Simulation summary

ordered BaAgSb0.5P0.5 (space group P-6m2) (temperature: 600 K) was studied in r2SCAN+rVV10 (remark: These force constants put the top of the spectrum at 240 cm⁻¹, where frozen waves give 228, so the fit is doubtful), where its 50% thermal conductivity accumulation frequency at 100 nm grain size equals 48 cm-1 and its 90% thermal conductivity accumulation frequency at 100 nm grain size equals 99 cm-1.
Within r2SCAN+rVV10, CsRb2BiBr6 (space group P2_1/c) is found to have a Bi 6p PDOS per atom integrated over occupied states of 2.0, a Br 4p PDOS per atom integrated over occupied states of 5.6 and a Br 4p-band center vs. VBM (occupied states) of -1.10 eV.
MnCoSi4 (102) (space group I4_1/acd) (spin-unpolarized) was studied in r²SCAN, where its vacuum work function equals 4.98 eV.
P2Te3O11 (space group P21/c) was studied in r²SCAN, where its static dielectric constant ε_0 equals 15.1.
Within r2SCAN+rVV10 shifted to the HSE06 gap, C8H8Cl2N4Zn (space group Ccce) is found to have a real part of the refractive index for E ∥ a at 589 nm of 1.80, a n (E ∥ b, λ = 589 nm) of 1.79 and a n (E ∥ c, λ = 589 nm) of 1.80.
Ti2CAs (space group P6_3/mmc) was studied in HSE, where its heat of formation equals -1.04 eV/atom.
trirutile NiTa2O6 was studied in HSE06, on the structure from r2SCAN+U, of the electrons alone, at long wavelengths, where its refractive index equals 2.194 and its double refraction equals 0.100.
Within r²SCAN, Ti6RhTe2 (space group P-62m) is found to have a CIE L* of 78, an a* (CIELAB colour) of 5, a yellowness (b*) of 2 and a CIELAB chroma C* of 5.
KInS2 (space group I-4m2) was studied in GGA-PBEsol, where its lowest zone-center optical phonon frequency (negative if imaginary) equals 75.69 cm-1, its direction-averaged optical dielectric constant equals 4.992, its directionally averaged lattice thermal conductivity κ_L at room temperature equals 2.363 W m⁻¹ K⁻¹, its lattice contribution to the thermal conductivity normal to the c axis at room temperature equals 3.034 W m⁻¹ K⁻¹, its lattice thermal conductivity κ_L along c at room temperature equals 1.021 W m⁻¹ K⁻¹ and its mean κ_lat of the monoisotopic crystal at room temperature equals 2.375 W m⁻¹ K⁻¹.
Within r²SCAN, Ca2Mg3Ir2 (space group C2/m) is found to have an absorption cross section per unit volume of a small sphere in water from 400 to 700 nm of 23 μm²/μm³ and an absorption cross section per unit volume of a small sphere in water from 700 to 1350 nm of 6.0 μm²/μm³.
Within r2SCAN+rVV10, Ba2SrBi2 (space group P-3m1) (at 600 K) is found to have an a-axis κ_ph within one 100 nm crystallite of 0.38 W m⁻¹ K⁻¹, an intragrain lattice thermal conductivity along b for a grain size of 100 nm of 0.38 W m⁻¹ K⁻¹ and a c-axis κ_ph within one 100 nm crystallite of 0.43 W m⁻¹ K⁻¹.
Ba2(CN2)F2 (space group Cmce) (temperature: 300) was studied in derived from AMSET without the carriers' screening of phonons (r2SCAN's bands fitted to HSE06's, with spin-orbit coupling), and from the phonons' Boltzmann equation (r2SCAN), where its ZT_max (p-type, T = 900 K, κ_ph scaled from 300 K) equals 0.0924.
Holes in Ba2SrO3 (space group Fddd) was studied in HSE06 + spin-orbit coupling, where its Seebeck coefficient at 900 K and a carrier concentration of 1e+18 cm⁻³ equals 813 μV K⁻¹, its Seebeck coefficient at 900 K and a carrier concentration of 1e+19 cm⁻³ equals 614 μV K⁻¹, its Seebeck coefficient at 900 K and a carrier concentration of 1e+20 cm⁻³ equals 416 μV K⁻¹ and its Seebeck coefficient at 900 K and a carrier concentration of 1e+21 cm⁻³ equals 218 μV K⁻¹.
Within r2SCAN with HSE06 band edges, a nitrogen substitutional on oxygen (N_O) in PdTiO4 (space group I4_1md) (site 8b, x/a = 0, y/b = 0.31, z/c = 0.99) is found to have a (+1/0) level relative to the valence band maximum of 0.63 eV, a (+1/0) level's depth below the conduction band minimum of 1.52 eV, a (0/-1) level relative to the valence band maximum of 2.11 eV and a (0/-1) level's depth below the conduction band minimum of 0.05 eV.
Within r²SCAN, orthorhombic CuS is found to have a Cu 3d PDOS per atom integrated over occupied states of 9.7, a Cu 3d-band center vs. E_F (occupied states) of -2.42 eV, a S 3p PDOS per atom integrated over occupied states of 4.7 and a S 3p-band center vs. E_F (occupied states) of -4.54 eV.
A beryllium substitutional on gallium next to a tin substitutional on indium (Be_Ga–Sn_In) in CuAu-type In0.5Ga0.5As (alloy in an ordered configuration) was studied in r²SCAN (remark: Be_Ga–Sn_In(0) can rearrange into a lower defect), where its binding energy E_b ((Be_Ga-Sn_In)^× formed from Be_Ga′ + Sn_In^•, positive means attraction) equals 0.26 eV.
Pb2V3O8 (space group C2/m) was studied in SevenNet-l3i5 (machine-learned potential), where its lowest zone-center optical phonon frequency (negative if imaginary) equals 61.18 cm-1.
Within r²SCAN, TeS2 (space group Fdd2) is found to have a mean atomic volume of 28.0 A^3/atom.
P in place of Si at the interface of TiSi(010) on Si(110) (1.59×10¹⁴ per cm²) was studied in HSE (remark: an idealized interface; the same calculation in r2SCAN failed its lab check), where its change in n-type Schottky barrier height (doped − undoped) equals -0.02 eV.
ordered Hf0.25Zr0.75Sb0.5As0.5 (space group P3m1) was studied in GGA-PBEsol (remark: doubtful), where its D(E) averaged from about 0.2 eV below to about 0.2 eV above E_F equals 0.242 states/eV per atom.
Sc3Au2Ga4 (space group C2/m) was studied in r2SCAN+SOC, where its heat of formation equals -0.77 eV/atom.
Within r2SCAN + spin-orbit coupling, Bi4O7 (space group P-1) (remark: The undoped crystal's own electrons and holes change the coefficient by 10 μV/K or more up to 10¹⁸ per cm³ at 900 K, and the second set's often at heavier doping and lower temperature too. Those values hang on the gap, and on giving electrons and holes the same relaxation time. r2SCAN usually makes a gap too narrow. HSE06 gives these bands a gap of 2.14 eV) is found to have an intrinsic electrical conductivity in the most conductive direction divided by the relaxation time at 900 K of 0.0015 ×10¹⁸ per Ω m s, an undoped conductivity-to-relaxation-time ratio in the second most conductive principal direction at 900 K of 0.00088 ×10¹⁸ per Ω m s and an undoped σ/τ along the least conducting axis at 900 K of 0.00073 ×10¹⁸ per Ω m s.
Within RPA@PBEsol, Sc2CoPd (space group P4/mmm) (remark: doubtful: it includes the strain energy of another functional's geometry) is found to have a heat of formation of -0.63 eV/atom.
Within HSE, HgSiS (space group Pmn2_1) (remark: doubtful: it relaxed to a cell whose proportions differ from the given one's by over 8%) is found to have a G_Hill of 10.91 GPa, a VRH Young's modulus of 26.89 GPa, a Poisson's ratio ν_H in the Hill approximation of 0.233, a polycrystalline longitudinal sound velocity of 2.289 km s⁻¹, a polycrystalline shear wave velocity of 1.351 km s⁻¹ and a Debye temperature from elastic constants of 154.2 K.